DFT results

Formula	Space group	System	Theory	Result	experiment
(110)-oriented β-cristobalite-type GeO2 surface	I-42d	thickness t = 7.2 Å	r²SCAN	theoretical direct band gap 2.904 eV	bulk GeO2 (rutile, P42/mnm): band gap 4.68 eV
SSc2	P-3m1	uniaxial [1-100] strain of +3.6%, laterally clamped	WC	lowest optical phonon frequency at Γ (imaginary shown as negative) 167.4 cm-1	-
Au4SnY	P6/mmm	-	optB88-vdW	D(E) averaged from about 0.2 eV below to about 0.2 eV above EF 0.442 states/eV per atom	-
Ce3TiSb5	P63/mcm	(10-11) surface, ending in Sb over Ce	r2SCAN+rVV10	work function 4.2 eV	-
BaCa2S3	P-3m1	conduction electrons	r2SCAN + SOC	thermopower S with 1e+18 carriers/cm³ at 300 K -506 μV K⁻¹; thermopower S with 1e+19 carriers/cm³ at 300 K -310 μV K⁻¹; thermopower S with 1e+20 carriers/cm³ at 300 K -132 μV K⁻¹; thermopower S with 1e+21 carriers/cm³ at 300 K -33 μV K⁻¹	-
K2ZrF4Br2	I4/mmm	-	r²SCAN	Debye temperature from elastic wave velocities 164.7 K	-
WSb7Te16F48	P1	-	r2SCAN+rVV10	atomic volume 19 Å3/atom	-
Cl3K2N3O6Pt	P21/m	-	r²SCAN	highest phonon frequency ω_max 1597 cm-1; ωLO,max at Γ 1595 cm-1	-
LaMnO4	P21/c	-	r2SCAN+U	rms displacement of La along the a axis at 298 K 0.080 angstrom; root mean square displacement (RMSD) of La along the crystallographic b axis at 298 K 0.078 angstrom; u_rms of La along c at 298 K 0.079 angstrom; rms displacement of Mn along the a axis at 298 K 0.069 angstrom; root mean square displacement (RMSD) of Mn along the crystallographic b axis at 298 K 0.076 angstrom; u_rms of Mn along c at 298 K 0.077 angstrom	-
Ga4La3Ru4	I-43m	-	r²SCAN	interband imaginary permittivity ε″ at 0.5 eV 75; interband imaginary permittivity ε″ at 0.75 eV 65; interband imaginary permittivity ε″ at 1 eV 41; interband imaginary permittivity ε″ at 1.25 eV 27; interband imaginary permittivity ε″ at 1.5 eV 22; interband imaginary permittivity ε″ at 2 eV 15	-
CaZnGeSe4	I-4	-	PBEsol	ΔEf -0.8 eV per atom	-
P21/m TiS3(10-1) on P-4m2 Ga2AsP(100) [zincblende (110)]	-	-	r2SCAN+rVV10	ideal work of separation (W_sep) 0.54 J/m2; minimum interfacial distance 2.12 angstrom; interface dipole 0.60 eV	-
CaZnSi	P63/mmc	(11-24) surface	r²SCAN	surface energy σ 1.1 J/m2	-
Cl19LiNb6	Pmma	H interstitial defect	r2SCAN+rVV10 with HSE06 band edges	zero-phonon line (ZPL) for hole capture at q = 0 0.85 eV; E_rel (h⁺ capture at q = 0) 0.15 eV; average phonon energy for hole capture in charge state 0 35 meV; lower bound on the Huang–Rhys factor S for hole capture in charge state 0 4.2; classical NMP hole-capture barrier (initial charge state 0) 0.83 eV; emission peak energy for radiative hole capture in charge state 0 0.70 eV	-
BaGe3O9Sn	P-6c2	-	GW (G0W0 from r2SCAN)	theoretical band gap 5.9 eV	-
(101)-oriented Al2Ge2O7 surface	P2/m	-	r²SCAN	surface energy σ 1.2 J/m2	-